cubic TaSi (P2_13), (001) surface, 5.0 Å film / BEEF-vdW / E_vac − EF: 4.2 eV
tetragonal Sr5Si3 (I4/mcm), (101) surface, Sr termination above Si, Sr, Si, Sr and Si / r²SCAN / E_vac − EF: 3.0 eV
orthorhombic CaIr2B2 (Fddd), (010) surface, 6.9 Å film / r²SCAN / E_vac − EF: 4.4 eV
orthorhombic VIr, (021) surface / r²SCAN / E_vac − EF: 4.8 eV
orthorhombic LaIr (Cmcm), (111) surface / r2SCAN+rVV10 / E_vac − EF: 3.5 eV
Hf2PtS3Se3, P_Se (site 1 of 3) in a sheet, 1 in 9 / r²SCAN (remark: doubtful) / E_vac − EF: 6.0 eV
cubic TiV3 (Fm-3m), (331) surface / r²SCAN / E_vac − EF: 3.9 eV
PdCrO2 (R-3m), (10-11) surface, ending in half a plane of Pd over O / r²SCAN / E_vac − EF: 5.4 eV
CrB-type VB (Cmcm), (010) surface / r²SCAN / E_vac − EF: 3.8 eV
Mg2Y3Au3In (Amm2), (010) surface, 6.5 Å film / HSE / E_vac − EF: 3.3 eV
monoclinic Ag3Cu4 (Cm), (010) surface, 5.5 Å film / HSE / E_vac − EF: 4.2 eV
orthorhombic Tb3Pt2Si3 (Cmcm), (010) surface / r²SCAN / E_vac − EF: 3.2 eV
cubic perovskite SrNbO3, (210) surface, half a plane of NbO2 termination above SrO / r²SCAN / E_vac − EF: 3.1 eV
orthorhombic YCoSi2 (Cmcm), (001) surface, no spin / r²SCAN / E_vac − EF: 4.1 eV
hexagonal Y5Sn3 (P6_3/mcm), (10-11) surface, Y termination above Sn / r²SCAN / E_vac − EF: 3.1 eV
NbAu4 (I4/m), (110) surface, 13.5 Å film / GGA-PBEsol / E_vac − EF: 5.2 eV
YPdBi2 (P4/nmm), (100) surface, 4.6 Å film / vdW-DF3-opt2 / E_vac − EF: 4.3 eV
Ca2Ag3Au (Cm), (20-1) surface, ending in Au over CaAg / r²SCAN / E_vac − EF: 3.6 eV
tetragonal LaRu2Si2 (I4/mmm), (103) surface, Ru termination above Si / r²SCAN / E_vac − EF: 3.9 eV
tetragonal Sc2PdCu (P4/mmm), (001) surface, Sc termination above Pd / r²SCAN / E_vac − EF: 3.4 eV
orthorhombic Pt2PdSi (Pnma), (101) surface / r²SCAN / E_vac − EF: 4.9 eV
tetragonal PaC2 (I4/mmm), (001) surface, C termination above Pa / r²SCAN / E_vac − EF: 4.4 eV
Sc2MgSi2 (P4/mbm), (110) surface, ending in half a plane of Mg over Sc / r²SCAN / E_vac − EF: 3.5 eV
orthorhombic La3Pd4Ge4 (Immm), (100) surface, La3Pd4Ge4 termination above La3Pd4Ge4 / r²SCAN / E_vac − EF: 3.7 eV